Calculated properties

Cd2ZnSeTe2 (Imm2) by DFT-PBE → unit-cell volume (Z = 2) 381.5 Å³, volume per atom 31.79 Å³
tetragonal LaMn2Si2 (I4/mmm, no. 139) by DFT-r2SCAN (remark: doubtful) → volume of the conventional unit cell (Z = 2) 174.3 Å³